formula	space group	method	remark	result
tetragonal Hg3Mg2Te5	I-4m2	SevenNet-0 (machine-learned potential)	-	volume of the unit cell 720.4 Å³; number of formula units Z 2
Cu2InGaTe4	I-4	r2SCAN meta-GGA	-	volume of the unit cell 461.1 Å³; number of formula units Z 2; volume per atom 28.82 Å³
trigonal Cd5HgS2Te4	P3m1	HSE06 hybrid DFT	-	volume of the unit cell (Z = 1) 382.9 Å³; volume per atom 31.91 Å³
tetragonal C2HfNb	P4/mmm	GGA-PBEsol	-	volume of the unit cell (Z = 1) 46.39 Å³
rhombohedral S2Sb2Se	R-3m	optB86b-vdW	-	volume of the unit cell (hexagonal axes, 15 atoms) 378.4 Å³; volume per atom 25.23 Å³
Cs2NaLi2Br5	P-1	r2SCAN meta-GGA	-	volume of the unit cell 677.2 Å³; number of formula units Z 2
TaRu	Cmcm	OFR2	-	volume of the unit cell 127.6 Å³; number of atoms in the cell 8
BaCaMn2O6	P-6m2	GGA-PBE	not the ground state	volume of the unit cell 131.6 Å³; number of formula units Z 1
rhombohedral AsBrFe2	R-3m	GGA-PBEsol	doubtful	volume of the unit cell (hexagonal axes, Z = 3) 205.2 Å³
tetragonal As2BaGe2	P4_2mc	r2SCAN meta-GGA	-	volume of the unit cell (20 atoms) 537.8 Å³; volume per atom 26.89 Å³
YSi2	Cmcm	GGA-PBEsol	-	volume of the unit cell 232.9 Å³; number of formula units Z 4
CsAgOsO4	I-4	r2SCAN+D3(BJ)	-	volume of the unit cell (Z = 2) 312.4 Å³